DFT results

tetragonal Fe₃Mn₂Ge (I4₁/amd) by r²SCAN -> absorptive part of the interband relative permittivity at 0.5 eV 64, absorptive part of the interband relative permittivity at 0.75 eV 57, absorptive part of the interband relative permittivity at 1 eV 40, absorptive part of the interband relative permittivity at 1.25 eV 38, absorptive part of the interband relative permittivity at 1.5 eV 38, absorptive part of the interband relative permittivity at 2 eV 29
rhombohedral Al₃CuHf₂ (R3̄m) by r²SCAN -> absorptive part of the interband relative permittivity at 0.5 eV 55, absorptive part of the interband relative permittivity at 0.75 eV 47, absorptive part of the interband relative permittivity at 1 eV 27, absorptive part of the interband relative permittivity at 1.25 eV 23, absorptive part of the interband relative permittivity at 1.5 eV 23, absorptive part of the interband relative permittivity at 2 eV 18
TiTa2C2 (C2/c) by r²SCAN -> absorptive part of the interband relative permittivity at 0.5 eV 52, absorptive part of the interband relative permittivity at 0.75 eV 28, absorptive part of the interband relative permittivity at 1 eV 22, absorptive part of the interband relative permittivity at 1.25 eV 22, absorptive part of the interband relative permittivity at 1.5 eV 22, absorptive part of the interband relative permittivity at 2 eV 20
rhombohedral PaEuP₂ (R3̄m) by r²SCAN -> absorptive part of the interband relative permittivity at 3 eV 9.9, absorptive part of the interband relative permittivity at 5 eV 6.3
hexagonal Mg₁₄YLa (P6̄m2) by r²SCAN -> absorptive part of the interband relative permittivity at 0.5 eV 163, absorptive part of the interband relative permittivity at 0.75 eV 75, absorptive part of the interband relative permittivity at 1 eV 49, absorptive part of the interband relative permittivity at 1.25 eV 36, absorptive part of the interband relative permittivity at 1.5 eV 33, absorptive part of the interband relative permittivity at 2 eV 15
rhombohedral GaCu₃Sc₂ (R3̄m) by r²SCAN -> absorptive part of the interband relative permittivity at 0.5 eV 102, absorptive part of the interband relative permittivity at 0.75 eV 54, absorptive part of the interband relative permittivity at 1 eV 30, absorptive part of the interband relative permittivity at 1.25 eV 24, absorptive part of the interband relative permittivity at 1.5 eV 18, absorptive part of the interband relative permittivity at 2 eV 12
CePd3In2 (Pnma) by r²SCAN -> absorptive part of the interband relative permittivity at 0.5 eV 78, absorptive part of the interband relative permittivity at 0.75 eV 44, absorptive part of the interband relative permittivity at 1 eV 32, absorptive part of the interband relative permittivity at 1.25 eV 24, absorptive part of the interband relative permittivity at 1.5 eV 21, absorptive part of the interband relative permittivity at 2 eV 15
orthorhombic Zn₅IrLa₆ (Cmmm) by r²SCAN -> absorptive part of the interband relative permittivity at 0.5 eV 72, absorptive part of the interband relative permittivity at 0.75 eV 46, absorptive part of the interband relative permittivity at 1 eV 33, absorptive part of the interband relative permittivity at 1.25 eV 28, absorptive part of the interband relative permittivity at 1.5 eV 23, absorptive part of the interband relative permittivity at 2 eV 23